Simulation summary

We ran r2SCAN+rVV10 on B4 S3 Se1 (Pm, monoclinic) and found that its crystallographic density D_x is 3.16 g/cc, its formation energy with respect to competing phases is 18 meV per atom and its energy of cohesion is 5.03 eV/atom.
When Hf3N2Cl2 (R3m) is calculated with r2SCAN+rVV10, the width of the photon-energy interval showing hyperbolic behaviour is 0.23 eV, the metric chroma (C*) is 14, the L* colour parameter is 84, the colour coordinate a* is -7, the color coordinate b* is 11 and the minimum plasma energy over polarizations is 0.78 eV.
When AgTe3 (Im-3m) is calculated with r2SCAN+rVV10, the crystallographic density D_x is 7.27 g/cc, the formation energy with respect to competing phases is 11 meV per atom, the energy of cohesion is 2.69 eV/atom and the total DOS at the Fermi energy is 0.61 per eV per atom.
We ran LAK on Ti2CN (P4/mmm) (+1.5% biaxial strain in the (100) plane, other dimensions held) and found that its computed energy band gap is 0.0 eV.
In experiments on F1 Tl1 (Pbcm), the density is 8.36 g/cm³ (293 K) and the cohesive energy is 582 kJ/mol (heats of formation). We ran DFT (PBE) on F1 Tl1 (P213, cubic) and found that its crystallographic density D_x is 7.48 g/cc, its formation energy with respect to competing phases is 22 meV per atom and its energy of cohesion is 3.30 eV/atom.
When Na1 O6 Ru1 W1 (P21/m, monoclinic) is calculated with r2SCAN+rVV10, the total magnetic moment per atom is 0.0 μB/atom.
When hexagonal Sb2Te (P-3m1) is calculated with r2SCAN+rVV10, the negative of the ratio of the real to the imaginary part of the permittivity at 633 nm is 0.22 and the reflectance R at λ = 633 nm is 72 %.
When ThP2 (P21/m) is calculated with r2SCAN meta-GGA, the atomic volume is 23 A^3/atom.